Simulation summary

Mg8Ga (I4/mmm) / DFT-r2SCAN / cell volume V: 387.9 Å³ / number of formula units Z: 2
TiPtSi (Pnma) / DFT-r2SCAN / cell volume V (12 atoms): 177.0 Å³
BaCuGa2 (Cmcm) / SOGGA / cell volume V (16 atoms): 348.7 Å³
AsBrHg3S4 (P6_3mc) / r²SCAN-L / cell volume V: 472.5 Å³ / number of atoms in the cell: 18